DFT results

With r2SCAN+rVV10, we obtain for K4TlCe3Se8 (R-3m) a K 3p electron count per atom (filled states) of 6.0, a potassium 3p band centre (filled states only, Fermi level at zero) of -13.90 eV, a Tl 6s electron count per atom (filled states) of 1.5, a thallium 6s band centre (filled states only, Fermi level at zero) of -5.21 eV, a Tl 6p electron count per atom (filled states) of 1.3 and a Ce 5d electron count per atom (filled states) of 1.9.